Computed values

LiSr₂InB₄O₁₀ (P2₁/c, no. 14) / r2SCAN meta-GGA / electron effective mass m* along a direction tilted 9° from the reciprocal axis a*: 0.53 m0 / electron effective mass along the b axis: 0.54 m0 / electron effective mass along a direction 9° from [001]: 0.70 m0
ZrGeCl₆ (C2/m, no. 12) / r²SCAN+rVV10 / electron effective mass at 2° from [101]: 0.65 m0 / electron effective mass along the b axis: 7.7 m0 / electron effective mass at 2° from [101̄]: 7.8 m0
PaHS2 (R3m) / r²SCAN+rVV10 / in-plane (ab) electron effective mass: 3.5 m0
NaWF₅ (C2/c, no. 15) / r²SCAN+U / electron effective mass along the b axis: 20 m0 / m_e* along a: 24 m0
K₃Mg₂HgF₉ (P3̄m1, no. 164) / r2SCAN meta-GGA / in-plane (ab) electron effective mass: 0.81 m0 / electron m* (∥ c): 1.1 m0
CsNaTlBr₃ (P2₁/m, no. 11) / r²SCAN+rVV10 / electron effective mass along the b axis: 0.51 m0 / electron effective mass m* along a direction tilted 10° from the reciprocal axis a*: 1.0 m0 / electron effective mass along a direction 10° from [001]: 4.0 m0
CaNiPtO₄ (Imma, no. 74) / r²SCAN+U / electron effective mass along the b axis: 0.84 m0 / m_e* along a: 1.4 m0 / electron m* (∥ c): 3.5 m0
Sr3Ga3TaSi2O14 (P321) / r2SCAN meta-GGA / in-plane (ab) electron effective mass: 1.1 m0 / electron m* (∥ c): 0.41 m0